Formula, Space group, System, Functional, Total magnetic moment per atom [Bohr magnetons per atom]
Fe2Sc2Si2C, "C2/m, #12", -, r²SCAN, 0.0
V2Hf2C3, "R-3m, #166", -, r²SCAN, 0.0
OsMn2PbO8, "Cmmm, #65", -, r²SCAN+U, 0.0
AcCuTeO6, P312, +3.6% shear strain between [11-20] and [0001], PBEsol0, 0.2